Computed values

r2SCAN+rVV10 predicts that RuC$_4$O$_4$ (space group Ibam) has a unit cell volume (36 atoms) of 533.9 Å³.
SOGGA gives Pd4Si (space group Cmmm) a volume of the conventional unit cell of 147.0 Å³, a number of atoms in the cell of 10 and a volume per atom of 14.70 Å³.
GGA-PBEsol predicts that InGaAl2N4 (space group Cm) has a unit cell volume of 189.2 Å³ and a number of formula units Z of 2.
MACE-MPA-0 (machine-learned potential) gives BaSr$_3$Cu$_2$Si$_4$O$_{14}$ (space group Cm) a conventional cell volume of 707.2 Å³ and a number of formula units Z of 2.
r2SCAN meta-GGA gives ZrRhP (space group Pnma) a cell volume V of 183.4 Å³ and a number of atoms in the cell of 12.
r2SCAN meta-GGA gives TaTi$_3$Si$_4$C$_8$ (space group R3m) a cell volume (hexagonal axes) of 569.2 Å³ and a number of formula units Z of 3.
PET-OMat-S (machine-learned potential) predicts that K2NiF4-type K$_2$CoF$_4$ (space group I4/mmm) has a volume of the conventional unit cell (14 atoms) of 225.5 Å³.
r2SCAN meta-GGA predicts that PtGe$_2$Se$_4$ (space group P2/m) has a cell volume V (Z = 1) of 186.1 Å³.
SevenNet-l3i5 (machine-learned potential) predicts that Ta$_2$Ru (space group P4/mmm) has a unit cell volume of 100.8 Å³ and a number of atoms in the cell of 6.
GGA-PBEsol gives Ni$_2$CoRu$_3$Si$_4$ (space group P2/m) a unit cell volume of 128.6 Å³ and a number of atoms in the cell of 10.
r2SCAN meta-GGA gives PdZn$_5$ (space group Pmmn) a cell volume V of 166.8 Å³ and a number of atoms in the cell of 12.
MACE-MPA-0+D3(BJ) (machine-learned potential) predicts that As$_2$SSeBr$_2$ (space group P2$_1$/m) (remark: doubtful: it relaxed to a cell whose proportions differ from the given one's by over 8%) has a unit cell volume of 329.8 Å³, a number of formula units Z of 2 and a volume per atom of 27.48 Å³.